First-principles data

| crystal | space group | method | volume per atom [A^3/atom] |
|---|---|---|---|
| C18H22N4O6 | #2 | r2SCAN+rVV10 | 9 |